Calculated properties

Task: estimate the r2SCAN meta-GGA result for RbLiSnCl6 (P312) (-1.6% biaxial strain in the (0001) plane).
Answer: wavenumber of the lowest-lying optical phonon at the Brillouin zone centre (negative if imaginary) 50.53 1/cm

Q: What does r2SCAN meta-GGA give for In4NiCa (Cmcm, No. 63)?
A: The (ρλ)_max (worst transport axis) is 22.9 ×10⁻¹⁶ Ω m².